DFT results

Task: estimate the r²SCAN result for the Mössbauer signal from 151Eu nuclei in hexagonal EuTl$_{3}$ (P6$_{3}$/mmc).
Answer: isomer shift at Eu nuclei (EuF$_{3}$ standard) -10.7 mm/s, Mössbauer quadrupole coupling of europium 3.40 mm/s, zz component of the Eu electric-field-gradient tensor in its principal axis system 2.70 ×10²¹ V/m² and η$_{Q}$(Eu) 0.15

Task: estimate the r²SCAN result for the Mössbauer signal from 151Eu nuclei in tetragonal EuAg$_{4}$In$_{8}$ (I4/mmm).
Answer: isomer shift at Eu nuclei (EuF$_{3}$ standard) -11.9 mm/s

Q: What does r²SCAN give for the Mössbauer signal from 151Eu nuclei in cubic CaEuFeNbO$_{6}$ (F-43m)?
A: The isomer shift at Eu nuclei (EuF$_{3}$ standard) is -11.5 mm/s and the Mössbauer quadrupole coupling of europium is 0.00 mm/s.

Task: estimate the r²SCAN result for the Mössbauer signal from 151Eu nuclei in orthorhombic EuCoAs$_{2}$ (Cmcm).
Answer: isomer shift at Eu nuclei (EuF$_{3}$ standard) -9.6 mm/s, Mössbauer quadrupole coupling of europium -3.38 mm/s, zz component of the Eu electric-field-gradient tensor in its principal axis system -2.69 ×10²¹ V/m² and η$_{Q}$(Eu) 0.25